Task: estimate the r2SCAN result for YRu2Ga2B in P4/mmm, #123.
Answer: real part of the relative permittivity at 633 nm 4.1 and imaginary part of the dielectric constant at a wavelength of 633 nm 14

Q: What does r2SCAN give for KTiTcS3 in P21/m, #11?
A: The nearest-neighbour bond length d(Tc–S) is 2.31 Å, the nearest-neighbour bond length d(Ti–S) is 2.45 Å and the nearest-neighbour bond length d(K–S) is 3.10 Å.

Q: What does r2SCAN give for Rh6In2C in P4/mmm, #123?
A: The number of electrons in occupied 4d states per Rh atom is 8.2, the band center ε_4d − EF of occupied Rh states is -2.54 eV, the number of electrons in occupied 5s states per In atom is 1.1, the band center ε_5s − EF of occupied In states is -6.61 eV, the number of electrons in occupied 5p states per In atom is 2.0 and the band center ε_5p − EF of occupied In states is -3.71 eV.

Task: estimate the r2SCAN+U result for Mg2Ni3O8 in C2/m, #12.
Answer: mean polar LO phonon energy 66 meV